Simulation summary

Within r²SCAN, rhombohedral Ag₂CdGeCl₆ (R3, #146) is found to have a cell volume (hexagonal axes, Z = 3) of 728.5 Å³.

Within GGA-PBEsol, wurtzite ZnO (P63mc) is found to have a cell volume of 47.12 Å³ and a number of atoms in the cell of 4.

Within r²SCAN, tetragonal MgNbIr₂ (P4/mmm, #123) is found to have a cell volume (4 atoms) of 62.20 Å³.

ScKS2O8 (C2/m) was studied in MACE-MPA-0 (machine-learned potential), where its cell volume (24 atoms) equals 375.2 Å³.

Within r2SCANh, dolomite-type BaTi(BO₃)₂ (R3̄, #148) is found to have a cell volume (hexagonal axes) of 358.8 Å³ and a number of formula units Z of 3.

Within r2SCAN+U, Na2UF6 (P321) is found to have a cell volume (9 atoms) of 114.2 Å³ and a volume per atom of 12.69 Å³.

Mg2SiSe4 (Fd-3m) was studied in GGA-PBEsol, where its cell volume equals 1230 Å³, its number of atoms in the cell equals 56 and its volume per atom equals 21.97 Å³.

Within SCAN, hexagonal Ag₃B (P6₃22, #182) is found to have a cell volume (Z = 2) of 121.3 Å³.